Calculated properties

| Crystal | Symmetry | Method | Net magnetic moment [μB per atom] |
|---|---|---|---|
| CsRbI2 | R-3m | r2SCAN+rVV10 | 0.0 |